With r2SCAN+rVV10, we obtain for La4PtTe2S [P2/m] a compression modulus of 65 GPa.
With r2SCAN, we obtain for half-Heusler LiZnAs [F-43m] a compression modulus of 61 GPa.
Calculations on cuspidine-type Gd4Ga2O9 with r2SCAN yield a compression modulus of 117 GPa.
With r2SCAN, we obtain for Ba2AgGa7 [P-4m2] (NSP calculation) a compression modulus of 54 GPa.